First-principles data

Ba2CaSr in No. 47
functional: DFT (LDA)
volume of the unit cell: 189.9 Å³
number of atoms in the cell: 4